Simulation summary

When CuPt-ordered Ga2SbAs in R3m, rhombohedral is calculated with r²SCAN+rVV10, the total magnetic moment per formula unit is 0.00 μB.